rhombohedral MgB9N(0001) contacted by fcc copper(111) by r2SCAN+rVV10 with HSE06 band edges (remark: this method failed a lab check: a barrier's change between two metals on one substrate) -> electron barrier 1.43 eV, hole barrier 0.93 eV